Within PET-OMAD-S (machine-learned potential), In4SSe (space group C2/m) is found to have a cell volume of 306.9 Å³ and a number of atoms in the cell of 12.

Within r2SCAN, MgCdW2O8 (space group P2) is found to have a unit cell volume of 142.0 Å³ and a number of formula units Z of 1.

Within HSE06, Sr2GaTaO6 (space group C2/m) is found to have a cell volume (20 atoms) of 244.8 Å³ and a volume per atom of 12.24 Å³.

Within AM05, Rb2TlPO4 (space group I-42m) is found to have a cell volume (Z = 2) of 318.5 Å³.

PbFe2S4 (space group I4/m) was studied in HSE03, where its unit-cell volume equals 334.7 Å³ and its number of atoms in the cell equals 14.

Within HSE06, AlBNSb (space group Pmm2) is found to have a unit cell volume of 57.10 Å³, a number of formula units Z of 1 and a volume per atom of 14.28 Å³.

Pt3In3BC (space group Amm2) was studied in PET-OMat-S (machine-learned potential), where its unit cell volume equals 346.3 Å³ and its number of formula units Z equals 2.

Sc2SnO2 (space group I4/mmm) was studied in r2SCAN, where its cell volume (Z = 2) equals 170.8 Å³.

Within HSE06, Mg2Si5N8 (space group Cc) is found to have a cell volume (60 atoms) of 672.0 Å³.

Within r2SCAN+rVV10, C18H12Br5Fe2N6S6 (space group R3) is found to have a cell volume V (hexagonal axes, Z = 3) of 2195 Å³.

ScCuS2 (space group P3m1) was studied in PET-OMat-S+D3(BJ) (machine-learned potential), where its conventional cell volume (Z = 1) equals 70.27 Å³ and its volume per atom equals 17.57 Å³.

Rh3GaAs2 (space group Pnma) was studied in r2SCAN+rVV10, where its unit cell volume equals 364.1 Å³ and its number of atoms in the cell equals 24.

Within PBEsol, FeMo (space group P4/nmm) (remark: not the ground state) is found to have a conventional cell volume of 52.74 Å³, a number of formula units Z of 2 and a volume per atom of 13.18 Å³.

Within r2SCAN, BaZnIn (space group P-6m2) is found to have a unit-cell volume of 93.66 Å³ and a number of formula units Z of 1.

Within PBEsol, Al2Ti2O7 (space group C2/c) is found to have a volume of the unit cell (Z = 4) of 518.8 Å³.

AcHgO6I (space group P312) was studied in r2SCAN+D3(BJ), where its unit cell volume (9 atoms) equals 140.0 Å³.